Simulation summary

When BaSr3Hf4O12 [P4/mmm] is calculated with PBEsol, the bulk modulus is 175 GPa.